First-principles data

Within DFT-r2SCAN, CaHg3 intermetallic (Pm-3m) is found to have a unit cell volume of 100.1 Å³ and a number of formula units Z of 1.
the niobium sulfide NbS2 (P-3m1) was studied in PBE+D3(BJ), where its unit cell volume (3 atoms) equals 54.56 Å³.
TiV4W5 (P4/mmm) was studied in DFT-r2SCAN, where its unit cell volume equals 147.1 Å³ and its number of formula units Z equals 1.
MgCdHg4S6 (Cm) was studied in DFT-r2SCAN, where its unit cell volume equals 609.7 Å³ and its number of formula units Z equals 2.
Within WC, BaLiSeF (P4/nmm) is found to have a unit cell volume (8 atoms) of 169.1 Å³ and a volume per atom of 21.14 Å³.
Within MACE-MPA-0+D3(BJ) (machine-learned potential), Sn2CSiO8 (C2) (remark: doubtful: it relaxed to a cell whose proportions differ from the given one's by over 8%) is found to have a unit cell volume of 307.9 Å³ and a number of formula units Z of 2.
Within DFT-PBEsol, the yttrium titanium bismuth oxide YTi2BiO6 (I4mm) is found to have a unit cell volume of 303.1 Å³ and a number of formula units Z of 2.
Within DFT-r2SCAN, the cesium manganese oxide Cs5MnO4 (P-1) is found to have a unit cell volume (20 atoms) of 527.0 Å³ and a volume per atom of 26.35 Å³.
Within DFT-r2SCAN, ScWIr6 intermetallic (P4/mmm) is found to have a unit cell volume of 117.7 Å³ and a number of atoms in the cell of 8.
L12 Cu3Ag (Pm-3m) was studied in DFT-PBEsol, where its unit cell volume (4 atoms) equals 50.90 Å³.
RbBrF2 (C2/m) was studied in r²SCAN+rVV10, where its unit cell volume (Z = 2) equals 171.4 Å³.
GeBi3SbSe7 (P3m1) was studied in r²SCAN+rVV10, where its unit cell volume (Z = 1) equals 329.3 Å³ and its volume per atom equals 27.44 Å³.
In2AlGaP2Sb2 (Pm) was studied in DFT-r2SCAN, where its unit cell volume equals 217.4 Å³ and its number of atoms in the cell equals 8.
Within DFT-PBEsol, half-Heusler LiZnAs is found to have a unit cell volume (Z = 4) of 203.5 Å³.
Within r²SCAN+rVV10, GeSbS (C2/m) is found to have a unit cell volume (12 atoms) of 311.4 Å³.
Within DFT-r2SCAN, Li8Mg3CdSi4Te16 (P-4) is found to have a unit cell volume of 990.4 Å³ and a number of atoms in the cell of 32.